- InGa2N3 (space group Cmc2_1), gallium interstitial (Ga_{i}): DFT-HSE06 (remark: further charges may be stable) transition level above valence band (+3/+1) 1.61 eV, transition level below conduction band (+3/+1) 0.55 eV, transition level above valence band (+1/0) 2.15 eV, transition level below conduction band (+1/0) 0.02 eV
- XeF2 (space group I4/mmm), at 4 gigapascals: HSE06+BSE binding energy of the lowest direct exciton 2.261 eV, energy of the lowest bright exciton 3.422 eV